Q: What does r²SCAN+rVV10 give for strontium magnesium tin nitride (SrMg3SnN4) (space group Cm)?
A: The electron effective mass is 0.21 mₑ.

Q: What does r²SCAN+rVV10 give for potassium thallium bromide (K4TlBr5) (space group Immm)?
A: The electron effective mass is 0.53 mₑ.

Task: estimate the r²SCAN result for Be2Mg2Se3Te (space group R3m) (remark: doubtful).
Answer: electron effective mass 0.38 mₑ

Q: What does r²SCAN+rVV10 give for potassium indium gallium bromide (KIn2GaBr4) (space group P2/m)?
A: The electron effective mass is 0.34 mₑ.

Q: What does GGA-PBEsol give for potassium lanthanum titanium oxide (KLaTi2O6) (space group Amm2) (on the lattice of KLaZr2O6)?
A: The electron effective mass is 1.98 mₑ.

Q: What does r²SCAN give for ZnH2P2O7 (space group C2/c)?
A: The electron effective mass is 0.47 mₑ.

Task: estimate the LAK result for zinc silicate (Zn2SiO4) (space group I-42m).
Answer: electron effective mass 0.37 mₑ

Task: estimate the r²SCAN+U result for Cr(SO4)F (space group P-1).
Answer: electron effective mass 3.30 mₑ

Task: estimate the N12 result for potassium rubidium zinc selenide (KRbZnSe2) (space group Ima2).
Answer: electron effective mass 0.24 mₑ

Task: estimate the MS-PBEl result for Pd2GeO6 (space group C2/m).
Answer: electron effective mass 0.99 mₑ

Task: estimate the r²SCAN result for lithium barium beryllium oxide (Li2BaBe4O6) (space group P4/ncc).
Answer: electron effective mass 1.60 mₑ

Q: What does r²SCAN give for barium titanium selenide (Ba2Ti3Se8) (space group C2/m) (remark: doubtful)?
A: The electron effective mass is 0.89 mₑ.

Task: estimate the r²SCAN result for SnP4O12 (space group C2/c).
Answer: electron effective mass 0.86 mₑ

Task: estimate the r²SCAN+rVV10 result for C7H14BrNO (space group P-1).
Answer: electron effective mass 5.70 mₑ

Q: What does HSE give for CuGa2PS2 (space group I-4m2) (+3% uniaxial strain along [001])?
A: The electron effective mass is 0.19 mₑ.

Task: estimate the r²SCAN+rVV10 result for Mg4SnSe5 (space group Imm2).
Answer: electron effective mass 0.72 mₑ